Simulation summary

## PdPtSe2 (space group Pmna)
r2SCAN+rVV10 results
conventional cell volume: 171.4 Å³
number of formula units Z: 2